Simulation summary

Task: estimate the r²SCANh result for γ-Ca3(PO4)2.
Answer: total magnetic moment per formula unit 0.00 μB

Task: estimate the r²SCAN result for CaMgTl [P-62m].
Answer: total magnetic moment per formula unit 0.00 μB

Task: estimate the r²SCAN result for Sc3RhB2 [Pbcm].
Answer: total magnetic moment per formula unit 0.00 μB

Q: What does r²SCAN+rVV10 give for LiIn2Ga2As3Se2 [I-4m2]?
A: The total magnetic moment per formula unit is 0.00 μB.